Computed values

Q: What does HSE06+D3 give for Ag3 Ba4 Ge20 [Pm-3n] (remark: perhaps far from converged in the k-mesh)?
A: The Debye temperature θD is 247 K.
Measurements on it find a Debye temperature of 231 K (type-I clathrate, diffraction, powder XRD ADPs).

Task: estimate the PBE0 result for B1 AgCl.
Answer: Debye temperature θD 150 K
As measured, it has a Debye temperature of 180 K (calorimetric, fit at T near theta/2).

Task: estimate the HSE06+D3 result for orthorhombic SmCrO3.
Answer: Debye temperature θD 565 K